DFT results

compound  symmetry  theory  result
CaRh2Sn2  P4/nmm  HSE06  theoretical band gap 0.00 eV
Ti6Ba2O13  C2/m  r²SCAN+U  shear modulus 70 GPa; Young's modulus 178 GPa
AlIrLi2  F-43m  r²SCAN  shear modulus 48 GPa; Young's modulus 124 GPa
NbZrCrO6  P42nm  r²SCAN+U  quadrupole coupling size (Zr) 29.6 MHz; highest NQR line (Zr) 8.73 MHz; field gradient Vzz (Nb) -5.45 ×10²¹ V/m²; field gradient's asymmetry (Nb) 0.67; quadrupole coupling size (Nb) 42.2 MHz; highest NQR line (Nb) 6.77 MHz